DFT results

The (102) surface of Li2Fe2Ru2O9 (space group Pbcn) was studied in r²SCAN (remark: perhaps lowered by a distortion), where its surface energy equals 1.30 J/m2.
CmCl3 (10-10) (space group P63/m) (d_slab = 12.7 Å) was studied in r²SCAN, where its surface energy equals 0.15 J/m2.
The (001) surface of ZrNi2Al5 (space group I4/mmm) (no spin) was studied in r²SCAN, where its surface energy equals 2.00 J/m2.
Within r²SCAN, NdNi6Ge4 (10-11) (space group P-6m2) (without spin polarization) is found to have a surface energy of 1.47 J/m2.
Within r²SCAN, Ca3IrO6 (01-12) (space group R-3) is found to have a surface energy of 1.07 J/m2.
The (0001) surface of Ta2BSe2 (space group R-3m) was studied in r²SCAN+rVV10, where its surface energy equals 0.27 J/m2.
Within r²SCAN, the (100) surface of MnRhSi (space group Pnma) is found to have a surface energy of 1.81 J/m2.
Sb4(BO4)(PO4)3 (010) (space group Cm) was studied in r²SCAN+rVV10, where its surface energy equals 2.60 J/m2.
The (010) surface of CaNi2P4 (space group Fddd) (9.2 Å film) was studied in HSE (remark: doubtful: it includes the strain energy of another functional's geometry), where its surface energy equals 0.97 J/m2.
Within r²SCAN, the (22-43) face of niobium digermanide (NbGe2) (space group P6222) is found to have a surface energy of 1.59 J/m2.
YBeAl (10-12) (space group P-6m2) was studied in GGA-PBEsol, where its surface energy equals 1.50 J/m2.
Within r²SCAN, Rb3GdSc2O6 (0001) (space group P63/mcm) is found to have a surface energy of 0.55 J/m2.
Within r²SCAN, Mg3Nb2O8 (121) (space group I41/a) is found to have a surface energy of 0.94 J/m2.
MgSc5Zn4 (110) (space group P4/mmm) (d_slab = 9.3 Å) was studied in BEEF-vdW (remark: doubtful: it includes the strain energy of another functional's geometry), where its surface energy equals 1.29 J/m2.
NiSn(BO3)2 (11-26) (space group R-3) was studied in r²SCAN+U, where its surface energy equals 1.29 J/m2.
Ti2Ga3 (121) (space group P4/m) (terminated by Ti2Ga3 over Ti2Ga3) was studied in r²SCAN, where its surface energy equals 1.50 J/m2.
Within r²SCAN, the (100) surface of AgCd2GaO4 (space group I-42m) (10.2 Å film) is found to have a surface energy of 1.22 J/m2.
Within r²SCAN, Ba2PtAl (11-20) (space group R3m) (d_slab = 8.9 Å) is found to have a surface energy of 0.48 J/m2.
Within r²SCAN, FeCo8 (301) (space group I4/mmm) is found to have a surface energy of 2.42 J/m2.
Within GGA-PBEsol, Yb3Co (100) (space group Pnma) (d_slab = 10.7 Å) is found to have a surface energy of 1.10 J/m2.
Heusler Co2MnGa (100) was studied in r²SCAN, where its surface energy equals 2.04 J/m2.
Within r²SCAN, La2Pt3Ge (01-15) (space group R-3m) is found to have a surface energy of 1.02 J/m2.
Within r²SCAN+D4, ZrAs3 (001) (space group P21/m) is found to have a surface energy of 0.28 J/m2.
Y4InSe3 (100) (space group I4/mmm) (d_slab = 8.7 Å) was studied in PET-OMat-S (machine-learned potential), where its surface energy equals 0.48 J/m2.